{"compound": "IrRu₅V₂", "space_group": "Amm2, orthorhombic", "method": "PET-MAD-S 1.6 (machine-learned potential)", "conventional cell volume (16 atoms) [Å³]": 216.7}
{"compound": "Ba2AlTaO6", "space_group": "P4/mmm", "method": "SevenNet-0+D3(BJ) (machine-learned potential)", "conventional cell volume [Å³]": 129.6, "number of atoms in the cell": 10, "volume per atom [Å³]": 12.96}